- W2S3Se in P1, Cl substituting for S (site 2 of 3), 1 in 18: HSE06+D3(BJ) substitution energy E_sub 2.0 eV
- MoWS2Te2 in P-6m2, Cr substituting for Mo, 1 in 4: r2SCAN meta-GGA (remark: doubtful: it includes the strain energy of another functional's geometry) substitution energy E_sub 0.9 eV